Computed values

Ba2Ag4HfZrO8 (No. 2) by MACE-MPA-0 (machine-learned potential) → unit-cell volume 299.6 Å³, number of formula units Z 1